We ran r2SCAN+rVV10 on Bi2GaIn6 in No. 12 and found that its imaginary part of the dielectric constant due to interband transitions at 3 eV is 9.7 and its imaginary part of the dielectric constant due to interband transitions at 5 eV is 2.1. When Pu2C3-type C3Y2 is calculated with r²SCAN, the ΔHf is -0.39 eV atom⁻¹. When RhRu5Ta4 in No. 12 is calculated with r²SCAN, the first-neighbor distance r(Ta–Ru) is 2.61 Å and the first-neighbor distance r(Ta–Rh) is 2.67 Å. When FeMg2NdO6 in No. 7 is calculated with HSE06 (remark: 4f levels left out), the calculated band gap is 2.58 eV. When TaFe2 in P63/mmc is calculated with r²SCAN, the absorption cross section per unit volume of a small sphere in water from 400 to 700 nm is 11 μm²/μm³ and the absorption cross section per unit volume of a small sphere in water from 700 to 1350 nm is 3.9 μm²/μm³. We ran r²SCAN on the (110) face of A15 GeV3 in No. 223 (half a layer of Ge termination above V) and found that its vacuum work function is 4.51 eV. When Ir2Ti3V3 in No. 25 is calculated with r²SCAN, the total DOS at the Fermi energy calculated with SOC is 0.71 per eV per atom and the SOC-corrected cohesive energy is 5.66 eV atom⁻¹. When Ga2In3Mg4 in No. 12 is calculated with r²SCAN, the C46 is -4.9 GPa. When diffusion of interstitial P in β-N4Si3 in No. 176 (singly positive) is calculated with r²SCAN, the migration energy barrier along the [0 0 1] direction is 0.34 eV. We ran HSE06 on the (010) surface of ZnBeSe2 in Pna21 (ending in Se over ZnBe, pattern: 2 of 2 that end so, from the bulk band edges) and found that its surface ionization energy is 6.30 eV. When Cl6TiZr2 in No. 176 is calculated with r2SCAN+U+rVV10, the calculated Eg (direct) is 1.30 eV and the calculated electronic band gap Eg with SOC included is 1.06 eV. When an In0.625Ga0.375Sb/InAs0.5Sb0.5 heterostructure grown on In0.3125Ga0.6875Sb(001) is calculated with HSE06 with spin–orbit coupling, the conduction band offset Ec(InAs0.5Sb0.5) − Ec(In0.625Ga0.375Sb) is -0.398 eV, the valence band offset Ev(In0.625Ga0.375Sb) − Ev(InAs0.5Sb0.5) is 0.288 eV, the calculated energy gap of In0.625Ga0.375Sb is 0.183 eV and the calculated energy gap of InAs0.5Sb0.5 is 0.073 eV. We ran r2SCAN with HSE06 band edges on N on S's site in Cu2HgSiTeS3 in Cm (site 2a at 0.89 0 0.73) (remark: further charges may be stable) and found that its (-1/0) thermodynamic transition level above the valence band edge is 0.58 eV and its (-1/0) thermodynamic transition level below the conduction band edge is 0.63 eV. When CaAg5 in F-43m is calculated with r²SCAN, the Re εr at 633 nm wavelength is -14 and the imaginary relative permittivity (2nk) at 633 nm is 7.8. When Ag2CuTaTe4 in No. 111 is calculated with r²SCAN, the density is 6.51 g/cm³, the E_hull (compound itself excluded from the hull) is -6 meV atom⁻¹ and the energy of cohesion is 3.63 eV atom⁻¹. We ran r²SCAN on Hf3MgNi8 in No. 160 and found that its imaginary part of the dielectric constant due to interband transitions at 0.5 eV is 104, its imaginary part of the dielectric constant due to interband transitions at 0.75 eV is 49, its imaginary part of the dielectric constant due to interband transitions at 1 eV is 49, its imaginary part of the dielectric constant due to interband transitions at 1.25 eV is 51, its imaginary part of the dielectric constant due to interband transitions at 1.5 eV is 46 and its imaginary part of the dielectric constant due to interband transitions at 2 eV is 24. We ran HSE06 on Mn2O6Pd in No. 162 and found that its largest sphere-integrated Mn moment magnitude is 2.68 Bohr magnetons. We ran r²SCAN on GaMg6Rh5 in No. 71 and found that its C44 is 85.0 GPa, its C55 is 37.2 GPa and its C66 is 79.9 GPa. When Nb3Ru2V3 in No. 12 (2:2 superlattice) is calculated with PET-OMAD-S (machine-learned potential), the ΔHf is -0.18 eV atom⁻¹. We ran r2SCAN+rVV10 on C20H12ClO2PS in P-1 and found that its electron effective mass in a direction tilted 19 degrees from the a axis is 4.2 m0 and its electron effective mass at 18° from [10−1] is 8.3 m0. We ran GGA-PBEsol on Ge2Pt5RuSi in No. 38 and found that its bulk modulus K is 215 GPa. When LaMgZn11 in No. 12 is calculated with r²SCAN, the maximum ρλ over the transport axes is 22.5 ×10⁻¹⁶ Ω m². We ran GGA-PBEsol on Ag2Cu2EuGe4Na in No. 21 and found that its ΔHf is -0.22 eV atom⁻¹. When PrPtSb in No. 186 is calculated with r²SCAN, the ρa(300 K) is 46 uOhm cm and the electrical resistivity along the c axis at 300 K is 120 uOhm cm.